wurtzite-derived Mg<sub>2</sub>SbN<sub>3</sub>, antisite antimony on the magnesium sublattice (Sb<sub>Mg</sub>)
functional: r²SCAN with HSE06 band edges
remark: further charges may be stable
emission width at 300 K (hole capture at charge +2): 0.48 eV

Tc<sub>3</sub>Se<sub>4</sub>I [P2<sub>1</sub>/c, no. 14], technetium-site vacancy (V<sub>Tc</sub>), reduced coordinates (0.04, 0.06, 0.66), position 4e
functional: r²SCAN+rVV10 with HSE06 band edges
remark: further charges may be stable
emission width at 300 K (hole capture at charge -1): 0.17 eV

sodium rhodium zirconium oxide NaRhZrO<sub>4</sub> [Imma, no. 74], zirconium-site vacancy (V<sub>Zr</sub>)
functional: r²SCAN with HSE06 band edges
emission width at 300 K (hole capture at charge -3): 0.43 eV

beryllium oxide BeO [P4<sub>2</sub>/mnm, no. 136], substitutional sulfur impurity at the oxygen site (S<sub>O</sub>)
functional: r²SCAN with HSE06 band edges
emission width at 300 K (electron capture at charge +1): 0.86 eV

Ca2Zr3O8 [C2/m], Ca vacancy
functional: r²SCAN with HSE06 band edges
remark: further charges may be stable
emission width at 300 K (electron capture at charge -1): 0.76 eV

SrCuSeF [P4/nmm, no. 129], fluorine-site vacancy (V<sub>F</sub>)
functional: r²SCAN with HSE06 band edges
emission width at 300 K (hole capture at charge 0): 0.44 eV

Tm4O4(BO3)Cl [P21/c], Cl on O's site, site 4e at 0.18 0.12 0.28
functional: r²SCAN with HSE06 band edges
emission width at 300 K (hole capture at charge 0): 0.69 eV

ferroelectric LiNbO3 [R3c], Ti on Li's site
functional: r²SCAN with HSE06 band edges
remark: further charges may be stable
emission width at 300 K (hole capture at charge +2): 0.58 eV